Computed values

* RaMgBiSb (space group P4/nmm): r2SCAN+rVV10 calculated density 6.92 g/cm^3, E_hull (compound itself excluded from the hull) -10 meV/atom, cohesive energy 3.05 eV/atom, electronic DOS g(EF) 0.18 per eV per atom
* NbAl (space group P-6m2): PET-OMat-S (machine-learned potential) lowest Γ-point phonon frequency excluding acoustic modes (imaginary reported as negative) 203.2 cm^-1
* CsSrF3 (space group Pm-3m): HSE net magnetic moment μ 0.0 μ_B/atom
* ordered Ge0.25Si0.75 (space group P3m1), (0001) plane strained biaxially by -2%: r²SCAN cell parameter a 3.788 Å, unit-cell parameter c 6.432 Å, calculated density 3.259 g/cm^3, average distance from each atom to its closest neighbor 2.341 Å, shortest Ge nearest-neighbour distance 2.351 Å, longest Ge bond length in the first coordination shell 2.405 Å
* tetragonal Mg2TiO4: r²SCAN net magnetic moment μ 0.0 μ_B/atom
* delafossite AgInO2 (space group R-3m): DFT-LDA (remark: doubtful: the gap is so narrow that the bands may be inverted) electron effective mass 0.31 m0
* EuNi2Ge2 (space group I4/mmm): r²SCAN net magnetic moment μ 0.0 μ_B/atom
* NaAuSe2 (space group P4/mbm): HSEsol calculated band gap Eg 1.2 eV
* Li3HSe (space group P63/mmc): HSE calculated direct band gap 3.99 eV
* zinc-blende BeSe, under 8 GPa: GGA-PBEsol atomic volume 15 A^3/atom
* CoNi4Cu5 (space group P-6m2), (0001) plane strained biaxially by +3%: PET-OMat-S (machine-learned potential) strain energy per atom 20.50 meV/atom, mean in-plane stress (negative in compression) 9.130 GPa
* LuCuS2 (space group Pnma): r2SCAN+rVV10 net magnetic moment μ 0.0 μ_B/atom